First-principles data

crystal & symmetry & method & result \\
\hline
t-Te & - & r2SCAN meta-GGA & unit cell volume (3 atoms) 107.6 Å³; volume per atom 35.85 Å³ \\
Ba4Mo5O15 & P4/m & r2SCAN meta-GGA & cell volume 319.9 Å³; number of atoms in the cell 24; volume per atom 13.33 Å³ \\
CdCu$_{2}$S$_{2}$Se$_{2}$V & Fmm2, #42 & SevenNet-l3i5 (machine-learned potential) & cell volume V (Z = 4) 694.7 Å³ \\
Al$_{2}$As$_{2}$GaP & I$\bar{4}$m2, #119 & GGA-PBEsol & unit cell volume 263.9 Å³; number of formula units Z 2; volume per atom 21.99 Å³ \\
K$_{3}$O$_{7}$Si$_{2}$Y & P6$_{3}$/mmc, #194 & r2SCAN meta-GGA & volume of the unit cell 407.2 Å³; number of atoms in the cell 26 \\
WC-type NNb & - & GGA-PBEsol & unit-cell volume 21.28 Å³; number of atoms in the cell 2 \\
AsRhV & P$\bar{6}$2m, #189 & r2SCAN meta-GGA & unit cell volume (9 atoms) 132.5 Å³; volume per atom 14.72 Å³ \\
AlMg$_{2}$Zn & P4mm, #99 & SOGGA & unit cell volume (Z = 1) 73.18 Å³ \\
PdSe$_{2}$ & Pa$\bar{3}$, #205 & rMS-RPBEl & volume of the unit cell (12 atoms) 240.4 Å³ \\
MgZn3Po4 & P-43m & GGA-PBEsol & conventional cell volume 259.0 Å³; number of formula units Z 1; volume per atom 32.37 Å³ \\
Co$_{2}$N$_{3}$ScSr$_{2}$ & Cmc2$_{1}$, #36 & r2SCAN meta-GGA & unit-cell volume 2645 Å³; number of formula units Z 20 \\
2-MnP$_{4}$ & - & PBE+U & unit cell volume (10 atoms) 194.4 Å³; volume per atom 19.44 Å³ \\
SrB3C3 & Pm-3n & r2SCAN meta-GGA & unit cell volume (14 atoms) 115.8 Å³; volume per atom 8.270 Å³ \\
AlAs$_{2}$B & P3m1, #156 & PET-OMat-S (machine-learned potential) & unit cell volume 74.79 Å³; number of atoms in the cell 4 \\
In$_{3}$Ir$_{2}$RhZr$_{3}$ & P$\bar{6}$2m, #189 & r2SCAN meta-GGA & conventional cell volume 169.1 Å³; number of atoms in the cell 9; volume per atom 18.79 Å³ \\
Br$_{2}$HfN$_{2}$Ti & P2/m, #10 & HSE06+D3(BJ) & unit cell volume (12 atoms) 199.3 Å³ \\
Li2CoGeO4 & Pmn21 & r²SCAN+U & volume of the conventional unit cell 172.3 Å³; number of atoms in the cell 16 \\
HoPtSn & P-62m & GGA-PBE & unit cell volume 195.8 Å³; number of atoms in the cell 9 \\
La2ScIr4As3 & P-4m2 & r2SCAN meta-GGA & volume of the unit cell (10 atoms) 190.7 Å³ \\
Hf$_{3}$Sn & Pm$\bar{3}$n, #223 & r²SCAN+SOC & unit cell volume (Z = 2) 172.3 Å³ \\
Ag$_{9}$Al$_{5}$Ga & R3, #146 & GGA-PBEsol & cell volume (hexagonal axes) 790.8 Å³; number of formula units Z 3 \\
CdCu$_{2}$SiTe$_{4}$ & Fmm2, #42 & r2SCAN meta-GGA & volume of the conventional unit cell (Z = 4) 896.4 Å³ \\
SbSc$_{3}$Se$_{2}$ & P$\bar{3}$m1, #164 & r2SCAN meta-GGA & unit cell volume 131.8 Å³; number of formula units Z 1 \\
RuCu3 & Pm-3m & r²SCAN+rVV10 & conventional cell volume (4 atoms) 48.26 Å³ \\
Y2Co2CIn2 & C2/m & PET-OMat-S (machine-learned potential) & unit cell volume 265.2 Å³; number of atoms in the cell 14; volume per atom 18.94 Å³ \\
KNbO$_{6}$Sc$_{2}$ & C2/m, #12 & r2SCAN meta-GGA & cell volume V 504.1 Å³; number of formula units Z 4 \\
CuInSb & F$\bar{4}$3m, #216 & GGA-PBEsol & cell volume V 258.8 Å³; number of atoms in the cell 12 \\
B20 CoSi & P2$_{1}$3, #198 & r²SCAN+rVV10 & cell volume (Z = 4) 83.76 Å³ \\
AlCr$_{2}$Mn$_{3}$ & P4/mmm, #123 & MACE-MPA-0 (machine-learned potential) & conventional cell volume 70.56 Å³; number of formula units Z 1 \\
NbVO5 & C2 & r²SCAN+U & unit cell volume 313.9 Å³; number of atoms in the cell 28 \\
FeNi8Ag2 & C2/m & MACE-MPA-0 (machine-learned potential) & conventional cell volume (Z = 2) 270.3 Å³ \\
BeTe$_{2}$Zn & Pna2$_{1}$, #33 & r2SCAN meta-GGA & unit cell volume 407.4 Å³; number of formula units Z 4 \\